We ran r2SCAN on hexagonal LuInO3 (#185) and found that its vib. entropy (50 K) is 8.5 J/(mol K), its vib. entropy (100 K) is 30.0 J/(mol K), its vib. entropy (200 K) is 74.0 J/(mol K), its vib. entropy (298 K) is 110.5 J/(mol K), its vib. entropy (600 K) is 187.5 J/(mol K) and its vib. entropy (1000 K) is 248.5 J/(mol K). We ran r2SCAN on LiCuO2 (C2/m) and found that its vib. entropy (50 K) is 2.8 J/(mol K), its vib. entropy (100 K) is 14.0 J/(mol K), its vib. entropy (200 K) is 42.8 J/(mol K), its vib. entropy (298 K) is 69.6 J/(mol K), its vib. entropy (600 K) is 129.2 J/(mol K) and its vib. entropy (1000 K) is 177.6 J/(mol K). We ran r2SCAN on trigonal Ag3Mg2SbO6 (#151) and found that its vib. entropy (50 K) is 26 J/(mol K), its vib. entropy (100 K) is 78 J/(mol K), its vib. entropy (200 K) is 178 J/(mol K), its vib. entropy (298 K) is 262 J/(mol K), its vib. entropy (600 K) is 444 J/(mol K) and its vib. entropy (1000 K) is 590 J/(mol K). When tetragonal CaPd2P2 (#139) is calculated with r2SCAN, the vib. entropy (50 K) is 19.0 J/(mol K), the vib. entropy (100 K) is 57.5 J/(mol K), the vib. entropy (200 K) is 121.5 J/(mol K), the vib. entropy (298 K) is 166.0 J/(mol K), the vib. entropy (600 K) is 249.5 J/(mol K) and the vib. entropy (1000 K) is 312.0 J/(mol K). We ran r2SCAN+rVV10 on CsSmSiS4 (P212121) and found that its vib. entropy (50 K) is 35.0 J/(mol K), its vib. entropy (100 K) is 86.1 J/(mol K), its vib. entropy (200 K) is 168.0 J/(mol K), its vib. entropy (298 K) is 226.8 J/(mol K), its vib. entropy (600 K) is 340.9 J/(mol K) and its vib. entropy (1000 K) is 427.7 J/(mol K). We ran r2SCAN+rVV10 on Hf3Te2 (I4/mmm) and found that its vib. entropy (50 K) is 28.0 J/(mol K), its vib. entropy (100 K) is 81.5 J/(mol K), its vib. entropy (200 K) is 156.5 J/(mol K), its vib. entropy (298 K) is 204.0 J/(mol K), its vib. entropy (600 K) is 290.0 J/(mol K) and its vib. entropy (1000 K) is 353.5 J/(mol K). We ran r2SCAN on KNd(SO4)2 (P-1) and found that its vib. entropy (50 K) is 22 J/(mol K), its vib. entropy (100 K) is 72 J/(mol K), its vib. entropy (200 K) is 162 J/(mol K), its vib. entropy (298 K) is 234 J/(mol K), its vib. entropy (600 K) is 395 J/(mol K) and its vib. entropy (1000 K) is 534 J/(mol K). When tetragonal CoZrSbO6 (#102) is calculated with r2SCAN+U, the vib. entropy (50 K) is 7.2 J/(mol K), the vib. entropy (100 K) is 34.2 J/(mol K), the vib. entropy (200 K) is 100.8 J/(mol K), the vib. entropy (298 K) is 161.1 J/(mol K), the vib. entropy (600 K) is 294.3 J/(mol K) and the vib. entropy (1000 K) is 403.2 J/(mol K).